formula & symmetry & experiment & method & K0 [GPa] \\
\hline
monoclinic InGa3Se3S & Pm & - & PET-OMat-S+D3(BJ) (machine-learned potential) & 30 \\
cubic YCu4In & F-43m & - & r2SCAN & 116 \\
monoclinic Pd2AgAu8 & C2/m & - & r2SCAN & 154 \\
rhombohedral Zn2Fe3CrO8 & R-3m & - & r2SCAN+U & 188 \\
La2NTe & P4/nmm & - & r2SCAN+rVV10 & 64 \\
BaCu6Te6Se & P2 & - & r2SCAN & 53 \\
NaI & Fm-3m & bulk modulus 15.1 GPa (piston volume) & PET-OMAD, Reuss's bound at 300 K, on a structure that the potential relaxed and DFT didn't & 13 \\
cubic MgTiIrTl & F-43m & - & PET-OMAD-S (machine-learned potential) & 142 \\
monoclinic GaSnF7 & P21 & - & r2SCAN+rVV10 & 40 \\
rhombohedral Sc4HfN4 & R-3m & - & r2SCAN & 165 \\
monoclinic C7H14BiNO2S2 & P21 & - & r2SCAN+rVV10 & 14 \\
hexagonal Sc4InC2Sb & P-6m2 & - & r2SCAN & 98 \\
tetragonal Mo3P & I-42m & - & r2SCAN & 270 \\
trigonal Pd2Au7 & P-31m & - & r2SCAN & 161 \\
rhombohedral Th3P4 & R-3m & Th3P4 (I-43d): bulk modulus 126 GPa & PBEsol & 77 \\
tetragonal LaIr2GaSi & I4mm & - & PET-OMat-S (machine-learned potential) & 130 \\
fluorcaphite (SrCa4(PO4)3F) & - & - & r2SCAN & 93 \\
hexagonal TiVCAs & P63mc & - & r2SCAN & 197 \\
monoclinic Si & C2/m & Si (cubic diamond, Fd-3m): bulk modulus 98 GPa (298 K) & r2SCAN & 88 \\
tetragonal Hf2Pt9Sn & P4/mmm & - & r2SCAN & 237 \\
CdSeO4 & Pmn21 & - & r2SCAN+rVV10 & 64 \\
triclinic ordered ReS0.5Se1.5 & P-1 & - & rVV10 & 54 \\
tetragonal Sc2CoIn & P4/mmm & - & r2SCAN & 85 \\
cubic KI & Fm-3m & bulk modulus 11.7 GPa (NaCl structure, 298 K, adiabatic) & HSE06 & 11 \\
tetragonal LaPtGaAl2 & I4mm & - & r2SCAN & 100 \\
HgGaI4 & P-1 & - & HSE06+D3(BJ) & 13 \\
Ba4Zn2In & R-3m & - & PBEsol & 17 \\
Li2AcBSeS3 & Cm & - & PBEsol & 64 \\
MgZrAu4 & Cmmm & - & r2SCAN & 137 \\
tetragonal Au5Ni & P4/mmm & - & HSE06 & 153 \\
orthorhombic La5Sn4 & Pnma & - & r2SCAN & 48 \\
Rb2Cu2TiS4 & P42/mcm & - & r2SCAN & 37 \\